When NiAs-type magnesium selenide is calculated with revTPSS, the unit cell volume (4 atoms) is 82.57 Å³.